First-principles data

CaYPd<sub>6</sub> in P4/mmm, #123 by r2SCAN → CIELAB lightness L* 74, a* -4, CIELAB b* -3, colour coordinate C* (CIELAB) 5
Rb<sub>2</sub>AuCuSe<sub>2</sub> in C2/m, #12 by r2SCAN+D3(BJ)-ATM → frequency of the lowest Γ-point optical mode (negative values denote imaginary frequencies) 25.64 cm-1, average high-frequency dielectric constant 4.540, orientationally averaged refractive index in the long-wavelength limit 2.131